Simulation summary

## monoclinic tin germanide (SnGe) [C2/m, no. 12], (010) in-plane biaxial strain of -2.4%
revTPSS results
volume: 21.6 Å³/atom

## tetragonal FrCs4HBr4 [I4/m, no. 87], under uniaxial strain of -1.5% in the [100] direction
r²SCAN results
volume: 46.5 Å³/atom

## hexagonal intermetallic IrZn2 [P-62m, no. 189]
HSE results
volume: 14.4 Å³/atom

## rhombohedral ZnCd3STe3 [R3m, no. 160]
Stillinger-Weber (force field) results
volume: 30.0 Å³/atom

## tetragonal Ga4SnSb2Te [I-4, no. 82]
r2SCAN+rVV10 results
volume: 29.0 Å³/atom

## InGa5P3Sb3 [P3m1]
r²SCAN results
volume: 25.4 Å³/atom

## orthorhombic beryllium magnesium oxide (BeMg2O3) [Imm2, no. 44]
GGA-PBEsol results
volume: 10.1 Å³/atom

## TiVB6 [Cm]
MACE-MPA-0 (machine-learned potential) results
volume: 8.2 Å³/atom

## tetragonal BaMg(O2)2 [P4/mmm, no. 123]
rev-vdW-DF2 results
volume: 14.2 Å³/atom

## orthorhombic cadmium cobalt plutonium oxide (CdCoPu2O8) [Cmmm, no. 65]
r2SCAN+U results
volume: 13.0 Å³/atom

## Sr4Sb2O [I4mm]
SevenNet-0 (machine-learned potential) results
remark: doubtful
volume: 30.9 Å³/atom

## triclinic calcium silver mercury fluoride (Ca2AgHgF8) [P-1, no. 2]
r²SCAN results
volume: 13.8 Å³/atom